Calculations on Mg2Rh3Ge2 [R3m, rhombohedral] with r²SCAN yield a spectral extent of optical hyperbolicity of 0.00 eV and an absorptive part ε_2 of the interband dielectric function averaged from 800 to 2500 nm of 24. With r²SCAN, we obtain for double perovskite Ba2MgTeO6 a ⟨q_Bader⟩(Ba) of 1.59 e, a ⟨q_Bader⟩(Mg) of 1.78 e, a ⟨q_Bader⟩(Te) of 3.40 e and a ⟨q_Bader⟩(O) of -1.39 e. Calculations on SrTiN2 [P4/nmm] with PBEsol, with HSE06's band energies yield a hole momentum relaxation time of 25 fs, a hole mobility μ_h along the tetragonal, trigonal or hexagonal c axis of 26 cm²/Vs, a hole mobility μ_h along the most favorable axis, calculated with full matrix elements of 82 cm²/Vs, an abs(S) at n_h = 10¹⁸ cm⁻³ (same model) of 550 uV/K, a valence-band DOS mass m*_DOS based on HSE06 band energies of 1.36 m_e and a basal-plane electron mobility (tetragonal, trigonal or hexagonal crystal) of 290 cm²/Vs. Calculations on Y2IrP [Amm2, orthorhombic] with r²SCAN yield a free-carrier plasma frequency of 2.57 eV, a root-mean-square Fermi velocity of 4.00 ×10⁵ m/s, a ρ_0 × λ of 33.3 ×10⁻¹⁶ Ω m², a lowest Drude plasma frequency of 1.21 eV, a max. plasma freq. of 3.31 eV and a resistivity–mean free path product along the best axis of 24.6 ×10⁻¹⁶ Ω m². Calculations on hole-type charge carriers in Sr2InAlS5 [Cmc21, orthorhombic] with HSE06 with spin–orbit coupling yield a 300 K Seebeck coefficient when doped to 1e+18 carriers per cubic centimeter of 669 uV/K, a 300 K Seebeck coefficient when doped to 1e+19 carriers per cubic centimeter of 472 uV/K, a 300 K Seebeck coefficient when doped to 1e+20 carriers per cubic centimeter of 283 uV/K and a 300 K Seebeck coefficient when doped to 1e+21 carriers per cubic centimeter of 122 uV/K. Calculations on the a-Hf0.9Si0.1O2/molybdenum diselenide monolayer heterojunction with r2SCAN with hybrid band edges (remark: a learned potential made the glass; this method failed its lab check) yield an electron barrier height of 2.058 eV and a hole barrier height of 2.623 eV. With HSE06+D3(BJ), we obtain for a 2D slab of Ni3GeTe2 an E_vac − E_F of 4.53 eV. With r²SCAN, we obtain for Hf3ZrB2S2 [P3m1, trigonal] an e-ph resistivity at 300 K (I ∥ ab) of 17.36 micro-ohm cm, a phonon-induced electrical resistivity in the c direction at 300 K of 165.5 micro-ohm cm, an EPC constant λ of 0.358 and an electron mean free path (EMFP) at 300 K of 6.550 nm. Calculations on Li2PbNiO4 [Imma, orthorhombic] with r2SCAN+U yield a V/N of 10.4 A^3/atom. Calculations on Fm-3m Mg2Si(111) on R-3m GeSb2Te4(0001), fit 2 with r2SCAN+rVV10 yield a work of interfacial separation of 0.569 J/m², a shortest film–substrate distance of 2.86 angstrom and an interface dipole barrier of -1.32 eV. Calculations on GeZrF6 [Cmme] with LDA (remark: doubtful: it includes the strain energy of another functional's geometry) yield an E_form of -3.34 eV per atom. With r2SCAN+rVV10, we obtain for Pb4HgSe5 [I4/mmm, tetragonal] a real part ε_1 of the complex permittivity for 633 nm light of 19 and an optical dielectric constant (imaginary part, 633 nm) of 20. With r²SCAN, we obtain for YSc2RhIn3Ge2 [Amm2, orthorhombic] a free-carrier plasma frequency of 2.68 eV, a root-mean-square Fermi velocity of 4.40 ×10⁵ m/s, a ρ_0 × λ of 31.0 ×10⁻¹⁶ Ω m², a lowest Drude plasma frequency of 2.58 eV, a max. plasma freq. of 2.84 eV and a resistivity–mean free path product along the best axis of 24.7 ×10⁻¹⁶ Ω m². With r2SCAN and r2SCAN+rVV10, we obtain for rocksalt CsBr a highest polar longitudinal optical phonon frequency of 113 1/cm. As measured, CsBr (Pm-3m) has a zone-centre LO phonon of 112 cm⁻¹ (infrared reflectivity oscillator fit). Calculations on NbW [P4/nmm] with r²SCAN yield an optical absorption per unit volume of a small spherical particle in water between 400 and 700 nm of 12 μm²/μm³ and an optical absorption per unit volume of a small spherical particle in water between 700 and 1350 nm of 4.4 μm²/μm³. Calculations on Pt migration by the interstitial mechanism in GaAs (zinc-blende, charge 0) with RPA+ on r2SCAN's orbitals yield a migration energy for three-dimensional diffusion of 0.54 eV.